First-principles data

Within DFT (r2SCAN), V5CrRu2 (#139) is found to have a V/N of 13 Å³/atom.
Within hybrid DFT (HSE06), Sr2La3Nb3O14 (#5) is found to have a theoretical minimum direct band gap of 4.66 eV.
A vacancy of O next to a vacancy of O in α-quartz SiO2 (P3221) was studied in PBE0 (remark: v_O–v_O(+2) may not be converged), where its ε(+2/0) − E_v equals 3.22 eV.
Within DFT (r2SCAN), Ta5Ru6Pt (#71) (remark: metallic, and in good metals electrons carry most of the heat) is found to have a ratio of bulk modulus to shear modulus of 2.72, a longitudinal acoustic velocity of 5.20 km/s, a S-wave velocity V_S of 2.58 km/s, a Debye-averaged speed of sound of 2.90 km/s, a Debye temperature θ_D of 346 K and a lower limit of lattice thermal conductivity of 0.93 W/(m K).
Pd4GeSi (#99) was studied in DFT (r2SCAN), where its density of states within about 0.2 eV of the Fermi energy equals 0.158 states/eV per atom, its direction-averaged ω_p equals 3.366 eV, its ω_p (basal plane) equals 3.479 eV, its unscreened plasma frequency along c equals 3.126 eV, its direction-averaged ρλ equals 31.19 10⁻¹⁶ Ω m² and its in-plane ρλ product equals 28.33 10⁻¹⁶ Ω m².
Within r²SCAN+rVV10, praseodymium bromide (#176) (at 300 kelvin) is found to have a 50% quantile of the κ_L-weighted phonon frequency distribution of 45 cm^-1 and a 90% quantile of the κ_L-weighted phonon frequency distribution of 122 cm^-1.
Within r²SCAN+U shifted to the HSE06 gap, PbFeO(BO3) (#62) is found to have a refractive index n (λ → ∞) of 2.10, a high-frequency dielectric constant ε_∞ of 4.39, a RI at 589 nm of 2.18, an optical anisotropy Δn in the long-wavelength limit of 0.145, a double refraction for 589 nm light of 0.172 and an Abbe number of 16.
BaAt2·2H2O (C2/c) was studied in DFT (r2SCAN), where its hole eff. mass (c direction) equals 0.35 m0, its b-axis hole effective mass equals 2.2 m0 and its hole effective mass along a* equals 23 m0.
Within DFT (r2SCAN), Sr2Zn2Al (Immm) is found to have a maximum ρλ over the transport axes of 33.0 ×10⁻¹⁶ Ω m².
RuB2(110) on top of CaZn2As2(0001), lattice match 4 was studied in r²SCAN+rVV10 with HSE06 band edges (remark: this method failed a lab check: a barrier's change between two metals on one substrate), where its electron injection barrier equals 0.840 eV and its hole injection barrier equals 0.373 eV.
Within DFT (r2SCAN), Li2AgBi (#216) is found to have an imaginary part of the interband dielectric function at 0.5 eV of 12, an imaginary part of the interband dielectric function at 0.75 eV of 16, an imaginary part of the interband dielectric function at 1 eV of 19, an imaginary part of the interband dielectric function at 1.25 eV of 21, an imaginary part of the interband dielectric function at 1.5 eV of 18 and an imaginary part of the interband dielectric function at 2 eV of 12.
the (0001) La11Mn3C18 surface (#148) (La-terminated, with La9Mn3C18 beneath) was studied in DFT (r2SCAN), where its mean of the two principal surface stresses (tension positive) equals 1.7 N/m.
Cr2IrPt (#25) was studied in DFT (r2SCAN), where its average Bader charge of Cr equals 0.97 e, its average Bader charge of Ir equals -0.96 e and its average Bader charge of Pt equals -0.97 e.
AsS2 (#2) was studied in GW (G0W0@r²SCAN), where its theoretical minimum direct band gap equals 2.54 eV, its Z_VBM equals 0.74, its quasi-particle pole strength at the conduction band bottom equals 0.77, its theoretical E_g^SOC equals 2.41 eV and its theoretical lowest direct energy gap with spin–orbit effects equals 2.53 eV.
Within r²SCAN+rVV10, Mg substituting for Mn in MnNiF6 (R-3) (1 in 4) is found to have a substitutional energy of 1.2 eV.
Within r²SCAN with HSE06 band edges, an As antisite on the Ge site (As_Ge) in magnesium germanium arsenide (#122) is found to have a number of unpaired electrons per defect of charge +1 of 0.00, a number of unpaired electrons per defect of charge 0 of 1 and a number of unpaired electrons per defect of charge -1 of 0.00.
Within hybrid DFT (HSE06), Ti4AlN2S (P-6m2) (on the lattice of Ti4AlC2S) is found to have a theoretical band gap of 0.0 eV.
Within r²SCAN+rVV10, Ca2MgI6 (#162) is found to have an exfoliation energy per unit area of 10.5 meV/Å², an E_exf per atom of 58 meV atom⁻¹ and an exfoliation energy for a more favorable stacking order of 10.7 meV/Å².
Within DFT (r2SCAN), Ca4YO(BO3)3 (Cm) is found to have an elastic stiffness constant C11 of 181 GPa, an elastic stiffness constant C12 of 71.0 GPa, an elastic stiffness constant C13 of 84.4 GPa, an elastic stiffness constant C22 of 185 GPa, an elastic stiffness constant C23 of 71.2 GPa and an elastic stiffness constant C33 of 169 GPa.
Interstitial H in W3Se4S2 (P-6m2) (in the growth that favours it most) was studied in r²SCAN+rVV10 with HSE06 band edges (remark: further charges may be stable; The perfect crystal gains by a distortion that a defect or a carrier set off in another calculation, so it is probably unstable at 0 K, and these numbers are for the undistorted form), where its ΔE_f(q = +1) with the Fermi energy at the VBM equals 1.56 eV and its ΔE_f(q = -1) with the Fermi energy at the VBM equals 3.50 eV.
Within r²SCAN+rVV10, MgZrTe3 (Fddd) (remark: without spin-orbit coupling) is found to have a theoretical band gap of 0.3 eV.
Within DFT (r2SCAN), Nb2Pd8Ge (#71) is found to have a maximum ρλ over the transport axes of 83.8 ×10⁻¹⁶ Ω m².
CaMg2Sb2(0001) deposited on GaAs(111)A, lattice match 2 was studied in r²SCAN+rVV10, where its work of separation per unit area equals 0.932 J m-2, its shortest nearest-neighbor distance across the interface equals 2.73 Å and its interface dipole equals -0.767 eV.
Within DFT (r2SCAN), Ti10Sn6Si (P-31m) is found to have an occupation n_3d per Ti atom of 3.0, a normalized first moment of the occupied Ti 3d projected density of states about E_F of -1.41 eV, an occupation n_5s per Sn atom of 1.4, a normalized first moment of the occupied Sn 5s projected density of states about E_F of -7.97 eV, an occupation n_5p per Sn atom of 3.1 and a normalized first moment of the occupied Sn 5p projected density of states about E_F of -2.91 eV.
Within r²SCAN+rVV10, PbTe(100) deposited on Si(110), lattice match 3 is found to have a work of separation per unit area of 0.996 J m-2, a shortest nearest-neighbor distance across the interface of 2.58 Å and an interface dipole of -0.751 eV.
Fe2Rh4InAl (#123) was studied in DFT (r2SCAN), where its R at λ = 450 nm equals 58 %, its R at λ = 550 nm equals 56 %, its R at λ = 633 nm equals 56 % and its R at λ = 650 nm equals 55 %.
CeB2C (R-3m) was studied in DFT (r2SCAN), where its occupation n_2p per C atom equals 3.1 and its normalized first moment of the occupied C 2p projected density of states about E_F equals -4.73 eV.
Within r²SCAN+rVV10, palladium monotelluride (#166) is found to have an exfoliation energy per unit area of 45.7 meV/Å², an E_exf per atom of 159 meV atom⁻¹, a density of states D(E_F) of the free-standing layer of 0.76 per eV per atom, a monolayer work function of 5.01 eV and a layer thickness between outermost atomic planes of 3.99 Å.
SrAu2F8 (Pnnm) was studied in hybrid DFT (HSE06), where its theoretical band gap equals 4.7 eV.
Within DFT (r2SCAN), Rb2Al2SnSi (#99) is found to have a Re ε_r at 633 nm wavelength of 15 and an Im(ε) at 633 nm of 7.1.
Interstitial Ag in LaAg3P2S8 (C2/c) (in the growth that favours it most) was studied in r²SCAN with HSE06 band edges, where its ΔE_f(q = +1) with the Fermi energy at the VBM equals -0.69 eV and its ΔE_f(q = 0) with the Fermi energy at the VBM equals 1.47 eV.
Within r²SCAN+rVV10 and r²SCAN, Bi2Ge2Te5 (#160) (remark: signs depend on the cell's orientation) is found to have a d15 coefficient of -8.0 pC/N, a d22 coefficient of -12.9 pC/N, a d31 coefficient of 4.7 pC/N and a d33 coefficient of -22.1 pC/N.